Computed values

HSE run on K1 Rh1 Se2 (space group #160) finished: unit cell volume (hexagonal axes, Z = 3) = 274.5 Å³